Simulation summary

crystal; space group; functional; remark; result
Fr2RbNiF6; I4/mmm; DFT-HSE06; -; maximum absolute local magnetic moment on Ni (atomic-sphere integration) 0.85 μ_B
In2(O2)F6; Fmmm; DFT-HSE06; -; maximum absolute local magnetic moment on O (atomic-sphere integration) 0.56 μ_B
SrCdMn2Cl8; P2/m; DFT-HSE06; -; maximum absolute local magnetic moment on Mn (atomic-sphere integration) 4.51 μ_B
CrHfTaO6; P42nm; DFT-HSE06; -; maximum absolute local magnetic moment on Cr (atomic-sphere integration) 2.48 μ_B
K2TaCl4F2; C2/m; DFT-HSE06; -; maximum absolute local magnetic moment on Ta (atomic-sphere integration) 0.34 μ_B
BaNdCuO2(BO3); P4bm; DFT-HSE06; 4f moments left out; maximum absolute local magnetic moment on Cu (atomic-sphere integration) 0.68 μ_B
MnHfF6; R-3; DFT-HSE06; -; maximum absolute local magnetic moment on Mn (atomic-sphere integration) 4.29 μ_B
Ba4CeRh3O12; C2/m; DFT-HSE06; -; maximum absolute local magnetic moment on Rh (atomic-sphere integration) 0.44 μ_B
BaCo(SO4)2; P-1; DFT-HSE06; -; maximum absolute local magnetic moment on Co (atomic-sphere integration) 2.64 μ_B
Li3Cu4CoO8; C2/m; DFT-HSE06; -; "maximum absolute local magnetic moment on Cu (atomic-sphere integration) 0.98 μ_B; maximum absolute local magnetic moment on O (atomic-sphere integration) 0.14 μ_B"
Ca2NiAs2; Cmc21; DFT-HSE06; -; maximum absolute local magnetic moment on Ni (atomic-sphere integration) 1.12 μ_B
CdMn2Br6; P-31m; DFT-HSE06; -; maximum absolute local magnetic moment on Mn (atomic-sphere integration) 4.57 μ_B
Na2Ag2NiCl6; C2/m; DFT-HSE06; -; maximum absolute local magnetic moment on Ni (atomic-sphere integration) 1.70 μ_B
YW4O12; Fmmm; DFT-HSE06; -; maximum absolute local magnetic moment on W (atomic-sphere integration) 0.15 μ_B
LiAc3Mn2O9; P-3m1; DFT-HSE06; -; maximum absolute local magnetic moment on Mn (atomic-sphere integration) 2.54 μ_B
Ca2MnZrO6; P21/c; DFT-HSE06; -; maximum absolute local magnetic moment on Mn (atomic-sphere integration) 2.63 μ_B